{"formula": "I1 Pb1 Te1 Tl1", "sg": "R3m", "xc": "r²SCAN+rVV10", "cell volume (hexagonal axes, 12 atoms) [Å³]": 456.6}
{"formula": "zinc-blende SnSi", "xc": "r²SCAN", "cell volume (8 atoms) [Å³]": 219.0}
{"formula": "Cu4B12S7", "sg": "F4132", "xc": "r²SCANh", "unit cell volume [Å³]": 2355, "number of formula units Z": 8}
{"formula": "cubic ZnS", "xc": "AM05", "unit cell volume (Z = 4) [Å³]": 153.8}